DFT results

titanite-type CaSi₂O₅ in #15 by r2SCAN+D3, Reuss's bound, as under hydrostatic pressure → compression modulus 178 GPa [experimental value: bulk modulus = 178.2 GPa (titanite structure, A2/a, isothermal, high-pressure phase, K' fixed at 4, high-pressure X-ray diffraction)]
V₂Ba₂Se₂OF₂ in #139, +1.5% uniaxial strain parallel to [100] by LDA+U (remark: not the ground state) → net magnetic moment μ 0.7 μ_B/atom
Ga₂Hf in #141 by HSE06 + SOC → undoped electrical conductivity over relaxation time at 300 K 370 ×10¹⁸ per Ω m s, undoped electrical conductivity over relaxation time at 600 K 370 ×10¹⁸ per Ω m s, undoped electrical conductivity over relaxation time at 900 K 370 ×10¹⁸ per Ω m s
InAg₈Au₂(001) surface in #12, 6.2 Å thick film by r²SCAN → mean NN distance 2.809 Å, geometric slab thickness excluding atomic radii 5.499 Å, minimum nearest-neighbour distance 2.775 Å
Pd3Si in Pnma by r²SCAN → maximum ρλ over the transport axes 35.4 ×10⁻¹⁶ Ω m²
amorphous Ge50Se38Te12 by r2SCAN+rVV10 (remark: a learned potential made the glass) → material density 4.96 g/cm3
SiSeS in #14, substitutional Al on the Si site (Al_Si) by r2SCAN+rVV10 with HSE06 band edges → E_ZPL (electron capture, initial charge 0) 2.62 eV, Franck-Condon shift d_FC for capture of an electron by a center of charge 0 0.66 eV, average vibrational quantum for electron capture by a centre of charge 0 33 meV, lower limit of the Huang-Rhys parameter for electron capture at q = 0 19.7, classical electron capture barrier for charge state 0 1.46 eV, emission peak energy for radiative electron capture in charge state 0 1.96 eV
W₂BaTeO₉(001) surface in #4, top layer Ba, then O, from the bulk band edges by HSE → surface EA 1.9 eV
Ti(10-10)/SnS₂(0001) interface by r2SCAN+rVV10 with HSE06 band edges (remark: this method failed a lab check: a barrier's change between two metals on one substrate) → n-type SBH 0.96 eV, p-type SBH 1.32 eV
CoK₂Br₄ in #11 by r2SCAN+U+rVV10 → maximum spin moment within an atomic sphere 2.59 μ_B
SrMnPtO6 in P312, at 600 K by r²SCAN → κ_L along a in a single 100 nm grain 3.1 W/mK, intragrain lattice thermal conductivity along b for a grain size of 100 nm 3.1 W/mK, single-grain lattice thermal conductivity κ_l (c axis, 100 nm grain) 1.4 W/mK
Zr2CrZn in P4/mmm by GGA-PBEsol → compression modulus 128 GPa
Ga₆YCa in #25 by r²SCAN → density of states at the Fermi level 0.34 per eV per atom
PdIr₃La₆ in #38 by r²SCAN → net magnetic moment μ 0.0 μ_B/atom
Ti₂Ca₃O₇ in #36 by r²SCAN → compression modulus 156 GPa
Fe13Co2 in C2/m, (31-3) surface by r²SCAN → electron work function 4.9 eV
Zr₂SrBaO₆ in #146 by GGA-PBEsol → VRH shear modulus G 46.81 GPa, E_VRH 123.7 GPa, largest normal-mode wavenumber at the simulation cell's Brillouin-zone center 652.2 1/cm, ΔE_mix vs. R-3 SrZrO₃ and R-3 BaZrO₃ 0.543 meV/atom, Hill-averaged Poisson ratio 0.321, aggregate compressional wave velocity V_P 5.704 km/s
NbRuIrCo in Pmmm, at 1.5 GPa by optB88-vdW → density of states within about 0.2 eV of the Fermi energy 0.886 states/eV per atom, Fermi velocity averaged over the Fermi surface 4.046 10⁵ m/s
PdY₆Te₂ in #62 by r2SCAN+rVV10 → Fermi-level density of states g(E_F) in the presence of SOC 0.63 per eV per atom
Hf2AsS2 in R-3m by r2SCAN+rVV10 → As quadrupolar coupling magnitude 18.4 MHz, highest NQR transition frequency for As 9.22 MHz, principal component of the electric field gradient at the sulfur site -0.50 ×10²¹ V/m², sulfur electric field gradient (EFG) asymmetry parameter 0.00, S quadrupolar coupling magnitude 0.843 MHz, highest NQR transition frequency for S 0.422 MHz
Al2In2PAsSb2 in Fmm2, -1% uniaxial strain along [100] by r²SCAN (remark: without LO-TO splitting) → highest optical phonon frequency at Γ 368 1/cm
Ca3Cu4Si2 in C2/m, (010) surface, 4.0 Å film by r²SCAN → electron work function 3.0 eV
AgAlSe₂ (silver aluminium selenide) in #115, substitutional Cd on the Ag site (Cd_Ag), on 1 of 8 sublattice sites by HSE (remark: doubtful: it includes the strain energy of another functional's geometry) → ΔE_sub 1.0 eV
ZrThSr₂N₄ in #10 by r2SCAN shifted to the HSE06 gap → refractive index at 17° from [001] at a wavelength of 589 nm 2.84, n (λ = 589 nm, E at 36° to a) 2.92, RI at 589 nm (along b) 3.13
Al₂O₃ (aluminum oxide) in #33 by r²SCAN → shear elastic modulus 117 GPa, E 298 GPa, Poisson's ratio ν 0.28, D_calc 3.77 g/cm3, bulk modulus under hydrostatic loading 222 GPa, A_U 0.13 [experimental value: density = 3.72 g/cm³ (κ); Al2O3 (R-3c): Poisson's ratio = 0.26 (FP alumina fiber); Al2O3 (corundum, R-3c): bulk modulus = 254 GPa (polycrystal, 298 K); Al2O3 (phase not stated): shear modulus = 162 GPa (ceramic, high purity); Al2O3 (α, R-3c): Young's modulus = 380 GPa]
C₁₇H₁₅BrO₃S in #2 by r2SCAN+rVV10 → density of states effective mass for electrons 9.4 m0, effective density of states for electrons at T = 300 K 7.3e+20 cm⁻³, energy distance from the lowest conduction band to the next 0.03 eV, effective mass (holes) 11 m0, hole DOS effective mass 10 m0, VB effective density of states at 300 K 7.9e+20 cm⁻³
Mg2RuSn in F-43m by G0W0 from r2SCAN → τ_e at 2 eV (G₀W₀) 7.9 fs, G₀W₀ IMFP for 2 eV electrons 4.1 nm, G₀W₀ IMFP for 5 eV electrons 2.0 nm, G0W0 quasiparticle lifetime of holes 2 eV below the Fermi level 2.2 fs, inelastic scattering length of holes at 2 eV in the G0W0 approximation 0.7 nm
CuSr₂H₆ in #164 by r²SCAN → density of states within about 0.2 eV of the Fermi energy 0.208 states/eV per atom
TiNiPr₂O₆(010) surface in #14 by r2SCAN+U → specific surface energy 1.4 J/m^2
Zn₂Ba₂As₂O in #194 by r²SCAN → calculated bandgap energy 0.9 eV
GaBiAg₂S₄ in #31 by r²SCAN → ΔH_f -0.4 eV/atom
crystalline AuRu/amorphous HfSiO₄ interface, with 7 O/nm² at the interface by r2SCAN with HSE06 band edges (remark: a learned potential made the glass; doubtful) → p-type SBH 2.541 eV